Simulation summary

## AgBO2 (No. 12), neutral O vacancy defect (Vac_{O}) (site 1 of 2), simulation box of 32 atoms
WC results
computed widest gap near the Fermi level: 1.565 eV
computed gap between filled and empty levels: 1.565 eV

## BaPdInSn2 (No. 107)
r2SCAN results
resistivity times mean free path, ρλ (along c): 22.53 10⁻¹⁶ Ω m²

## SrPt2Ge2 (No. 139)
r2SCAN results
states at the Fermi level per eV per atom of its element (Sr 4d): 0.42
states at the Fermi level per eV per atom of its element (Pt 5d): 0.36
states at the Fermi level per eV per atom of its element (Ge 4s): 0.053
states at the Fermi level per eV per atom of its element (Ge 4p): 0.44

## CsAuSe3 (C2/c), electrons
HSE06 + SOC results
Seebeck coefficient at 300 K (doping 1e+18 per cm³): -376 μV/K
Seebeck coefficient at 300 K (doping 1e+19 per cm³): -190 μV/K
Seebeck coefficient at 300 K (doping 1e+20 per cm³): -74 μV/K
Seebeck coefficient at 300 K (doping 1e+21 per cm³): -47 μV/K

## SrAuIn4 (No. 63)
r2SCAN results
mean Bader charge (Sr): 1.36 e
mean Bader charge (Au): -1.23 e
mean Bader charge (In): -0.03 e

## FePt2Be (P4/mmm)
r2SCAN results
width of hyperbolic range: 0.00 eV
mean interband ε2 from 800 to 2500 nm: 18

## LuAgSSe (No. 166)
r2SCAN+D3(BJ) results
volume: 22.0 Å³ per atom

## Er2Cu(SO4)2(TeO3)2 (No. 2)
r2SCAN results
highest phonon frequency: 1247 cm-1
highest longitudinal phonon frequency at gamma: 1247 cm-1
mean phonon frequency: 426 cm-1
Debye temperature of the mean phonon frequency: 817 K
widest phonon gap: 215 cm-1
zero point energy: 79.2 meV/atom

## TiNiCu2, (010) slab, about 8 Å thick, orientation given in the ordered crystal's axes, with silver in place of the outermost copper
r2SCAN results
density of states within about 0.2 eV of the Fermi level: 0.719 states/eV per atom

## ordered CuAlTe0.5S1.5 (No. 5), n-type conduction
r2SCAN + SOC results
highest power factor over relaxation time (300 K): 3.0 ×10¹⁰ W/(m K² s)
highest power factor over relaxation time (600 K): 10 ×10¹⁰ W/(m K² s)
highest power factor over relaxation time (900 K): 20 ×10¹⁰ W/(m K² s)

## Cs4Fe2O5 (No. 15)
r2SCAN+U and HSE06 results
electronic permittivity: 3.28
refractive index: 1.81
birefringence: 0.147
reflectance below the gap: 0.083
electronic polarisability: 25.7 Å³ per formula unit
highest polar longitudinal frequency: 735 cm-1

## SrMgPtGa2 (No. 44)
r2SCAN results
remark: metallic, and in good metals electrons carry most of the heat
bulk over shear modulus: 2.52
longitudinal sound speed: 3.82 km/s
transverse sound speed: 1.95 km/s
mean sound speed: 2.18 km/s
Debye temperature: 234 K
minimum lattice thermal conductivity: 0.56 W/(m K)

## Pr(HCO2)3 (R3m)
r2SCAN results
mean on site force constant (Pr): 209 N/m
mean on site force constant (H): 223 N/m
mean on site force constant (C): 931 N/m
mean on site force constant (O): 420 N/m

## Ge-I, P-H pair (P_{Ge}–H_{i})
HSE06 results
remark: shallow levels aren't counted
only stable charge: 0 e

## Ti3Fe2Pd (No. 123), ε_biax = +1% in the (001) plane
r2SCAN results
density of states within about 0.2 eV of the Fermi level: 0.614 states/eV per atom
energy relative to the unstrained cell: 2.151 meV/atom
mean in-plane stress, positive in tension: 2.670 GPa

## Ag2ZnPbTe4 (No. 82)
HSE06 results
volume: 33.2 Å³ per atom